Calculated properties

At the r2SCAN level, BaGa₂As₂ (P2/m) shows a total magnetic moment of 0.00 μB/formula unit.